First-principles data

At the HSE06 level, Y2CS in #194 shows a magnetic moment per formula unit of 0.00 μB.

At the TPSS level, PrCuO2 in #166 (remark: other calculations of this phase find no net moment) shows a magnetic moment per formula unit of 2.0 μB.

At the r²SCAN level, VFe in #227 shows a magnetic moment per formula unit of 0.3 μB.

According to r²SCAN+U+rVV10, CoCrF7 in #12 has a magnetic moment per formula unit of 0.00 μB.

According to r²SCAN, PbRuO(BO3) in #62 has a magnetic moment per formula unit of 1.00 μB.

At the r²SCAN+rVV10 level, YZnInTe3 in #63 shows a magnetic moment per formula unit of 0.00 μB.

At the HSE06 level, perovskite lanthanum scandate shows a magnetic moment per formula unit of 0.00 μB.

At the r²SCAN level, Ba2SrIrO6 in Fm-3m (remark: not the ground state) shows a magnetic moment per formula unit of 0.00 μB.